{"compound": "ScAs3S6", "space_group": "R3", "method": "r2SCAN+rVV10", "cell volume V (hexagonal axes, Z = 3) [Å³]": 787.5}
{"compound": "La2O2Se (lanthanum oxyselenide)", "space_group": "I4/mmm", "method": "r2SCAN", "unit cell volume (Z = 2) [Å³]": 206.9}
{"compound": "MgTeO4", "space_group": "Cmcm", "method": "MACE-MPA-0 (machine-learned potential)", "cell volume V [Å³]": 330.2, "number of atoms in the cell": 24}
{"compound": "ZrNb2C2", "space_group": "R-3m", "method": "BEEF-vdW", "cell volume V (hexagonal axes) [Å³]": 206.0, "number of formula units Z": 3, "volume per atom [Å³]": 13.73}